Calculated properties

crystal	space group	method	reflectance (450 nm) [%]	reflectance (550 nm) [%]	reflectance (633 nm) [%]	reflectance (650 nm) [%]
Sc2Ga2Al3	C2/m	r2SCAN	54	55	54	55
Sc4GaCBi	Cmcm, No. 63	r2SCAN	45	41	45	47